r2SCAN predicts that rhombohedral Ga2Zn2Au2Ca (space group R-3m) has a density of states at the Fermi level of 0.31 per eV per atom.
r2SCAN gives La2Cu2AsO2S (space group P4mm) a density of states at the Fermi level of 0.20 per eV per atom.